r2SCAN+rVV10 run on Sn3SrTe4 in R-3m, No. 166, non-spin-polarized finished: density = 5.97 g/cc, cohesive energy of the solid = 3.49 eV atom⁻¹